First-principles data

crystal	symmetry	functional	result
Sr2Au3ZnGe4	P-4m2	PBEsol+SOC	intraband plasma frequency Ω_p 4.4 eV; ⟨v_F²⟩^(1/2) 0.65 ×10⁶ m/s; ω_log 9.1 meV; α²F(ω)/ω-weighted RMS phonon energy 13 meV; λ⟨(ħω)²⟩ 96 meV²; phonon energy at which the cumulative electron-phonon coupling λ(ω) reaches half its total 8.8 meV
rhombohedral molybdenum diboride	-	r2SCAN meta-GGA	intraband plasma frequency Ω_p 6.3 eV; ⟨v_F²⟩^(1/2) 0.67 ×10⁶ m/s; density of states at the Fermi level for both spins 0.30 per eV per atom; total e–ph coupling constant 0.40; electron-phonon coupling parameter for transport 0.44; phonon energy at which the cumulative transport electron-phonon coupling reaches half its total 28 meV
Co2Al2Si	P-3m1	r2SCAN meta-GGA	intraband plasma frequency Ω_p 5.0 eV; ⟨v_F²⟩^(1/2) 0.46 ×10⁶ m/s; density of states at the Fermi level for both spins 0.58 per eV per atom; total e–ph coupling constant 0.24; electron-phonon coupling parameter for transport 0.28; phonon energy at which the cumulative transport electron-phonon coupling reaches half its total 27 meV
Sc5AsS4	Immm	r2SCAN meta-GGA	Drude plasma frequency in the a direction 5.4 eV; ω_p (E ∥ b) 5.9 eV; c-axis plasma frequency 4.9 eV
Y2Cu2Te	P-6m2	r2SCAN meta-GGA	Drude plasma frequency in the a direction 3.9 eV; c-axis plasma frequency 1.4 eV
Hf5Si3	P63/mcm	PBEsol+SOC	intraband plasma frequency Ω_p 2.8 eV; ⟨v_F²⟩^(1/2) 0.38 ×10⁶ m/s; ω_log 15 meV; α²F(ω)/ω-weighted RMS phonon energy 20 meV; λ⟨(ħω)²⟩ 110 meV²; phonon energy at which the cumulative electron-phonon coupling λ(ω) reaches half its total 14 meV
HoGa3	Pm-3m	r2SCAN meta-GGA	intraband plasma frequency Ω_p 7.3 eV; ⟨v_F²⟩^(1/2) 0.94 ×10⁶ m/s; density of states at the Fermi level for both spins 0.44 per eV per atom; total e–ph coupling constant 0.70; electron-phonon coupling parameter for transport 0.71; phonon energy at which the cumulative transport electron-phonon coupling reaches half its total 12 meV
Hf4CN3	Pm-3m	PBEsol+SOC	intraband plasma frequency Ω_p 7.4 eV; ⟨v_F²⟩^(1/2) 0.96 ×10⁶ m/s; ω_log 29 meV; α²F(ω)/ω-weighted RMS phonon energy 43 meV; λ⟨(ħω)²⟩ 1000 meV²; phonon energy at which the cumulative electron-phonon coupling λ(ω) reaches half its total 21 meV
rock salt yttrium monobismuthide	-	PBEsol+SOC	intraband plasma frequency Ω_p 2.7 eV; ⟨v_F²⟩^(1/2) 0.67 ×10⁶ m/s; ω_log 12 meV; α²F(ω)/ω-weighted RMS phonon energy 14 meV; λ⟨(ħω)²⟩ 29 meV²; phonon energy at which the cumulative electron-phonon coupling λ(ω) reaches half its total 17 meV
HfRh4Zn2In	P4/mmm	r2SCAN meta-GGA	Drude plasma frequency in the a direction 3.6 eV; c-axis plasma frequency 3.8 eV
Co2FeAl	P4/mmm	DFT (PBEsol)	spin-resolved plasma frequency (majority channel) 4.0 eV; majority-spin density of states at the Fermi level 0.23 per eV per atom; λ_ep for majority-spin carriers 0.15; majority-spin transport electron-phonon coupling constant 0.17; minority-spin plasma energy 1.4 eV; density of states at the Fermi energy in the minority spin channel 0.15 per eV per atom
Ca3CuAg	P2_1/m	r2SCAN meta-GGA	intraband plasma frequency Ω_p 3.5 eV; ⟨v_F²⟩^(1/2) 0.47 ×10⁶ m/s; ω_log 9.5 meV; α²F(ω)/ω-weighted RMS phonon energy 13 meV; λ⟨(ħω)²⟩ 38 meV²; phonon energy at which the cumulative electron-phonon coupling λ(ω) reaches half its total 9.6 meV
Ba3Al2Sn2	Immm	PBEsol+SOC	intraband plasma frequency Ω_p 2.1 eV; ⟨v_F²⟩^(1/2) 0.37 ×10⁶ m/s; ω_log 11 meV; α²F(ω)/ω-weighted RMS phonon energy 14 meV; λ⟨(ħω)²⟩ 64 meV²; phonon energy at which the cumulative electron-phonon coupling λ(ω) reaches half its total 11 meV
BaPdAs	P-6m2	r2SCAN meta-GGA	Drude plasma frequency in the a direction 5.2 eV; c-axis plasma frequency 1.2 eV
Ho2Pd2Pb	P4/mbm	r2SCAN meta-GGA	Drude plasma frequency in the a direction 3.8 eV; c-axis plasma frequency 5.6 eV
LaCuSi	P63/mmc	r2SCAN meta-GGA	Drude plasma frequency in the a direction 2.7 eV; c-axis plasma frequency 1.4 eV
BaTl2	P63/mmc	r2SCAN meta-GGA	intraband plasma frequency Ω_p 1.8 eV; ⟨v_F²⟩^(1/2) 0.64 ×10⁶ m/s; density of states at the Fermi level for both spins 0.10 per eV per atom; total e–ph coupling constant 0.10; electron-phonon coupling parameter for transport 0.10; phonon energy at which the cumulative transport electron-phonon coupling reaches half its total 8.0 meV
B1 hafnium(IV) carbide	-	PBEsol+SOC	intraband plasma frequency Ω_p 3.3 eV; ⟨v_F²⟩^(1/2) 0.63 ×10⁶ m/s; density of states at the Fermi level for both spins 0.13 per eV per atom; total e–ph coupling constant 0.17; electron-phonon coupling parameter for transport 0.20; phonon energy at which the cumulative transport electron-phonon coupling reaches half its total 60 meV
Ba3Ti2O6	I4/mmm	r2SCAN meta-GGA	intraband plasma frequency Ω_p 2.2 eV; ⟨v_F²⟩^(1/2) 0.36 ×10⁶ m/s; ω_log 26 meV; α²F(ω)/ω-weighted RMS phonon energy 33 meV; λ⟨(ħω)²⟩ 330 meV²; phonon energy at which the cumulative electron-phonon coupling λ(ω) reaches half its total 27 meV
Sc3Se2S2	C2/m	r2SCAN meta-GGA	intraband plasma frequency Ω_p 3.1 eV; ⟨v_F²⟩^(1/2) 0.53 ×10⁶ m/s; density of states at the Fermi level for both spins 0.28 per eV per atom; total e–ph coupling constant 0.24; electron-phonon coupling parameter for transport 0.30; phonon energy at which the cumulative transport electron-phonon coupling reaches half its total 24 meV
A15 Zr3Au	Pm-3n	PBEsol+SOC	intraband plasma frequency Ω_p 3.8 eV; ⟨v_F²⟩^(1/2) 0.32 ×10⁶ m/s; ω_log 15 meV; α²F(ω)/ω-weighted RMS phonon energy 16 meV; λ⟨(ħω)²⟩ 170 meV²; phonon energy at which the cumulative electron-phonon coupling λ(ω) reaches half its total 15 meV
Sc3MgCu2	P4/mmm	r2SCAN meta-GGA	intraband plasma frequency Ω_p 4.2 eV; ⟨v_F²⟩^(1/2) 0.46 ×10⁶ m/s; density of states at the Fermi level for both spins 0.60 per eV per atom; total e–ph coupling constant 0.53; electron-phonon coupling parameter for transport 0.66; phonon energy at which the cumulative transport electron-phonon coupling reaches half its total 6.7 meV
ScGe3	Cmcm	r2SCAN meta-GGA	Drude plasma frequency in the a direction 6.0 eV; ω_p (E ∥ b) 3.5 eV; c-axis plasma frequency 6.2 eV
Hf3B4	Immm	PBEsol+SOC	intraband plasma frequency Ω_p 4.3 eV; ⟨v_F²⟩^(1/2) 0.49 ×10⁶ m/s; density of states at the Fermi level for both spins 0.34 per eV per atom; total e–ph coupling constant 0.26; electron-phonon coupling parameter for transport 0.32; phonon energy at which the cumulative transport electron-phonon coupling reaches half its total 21 meV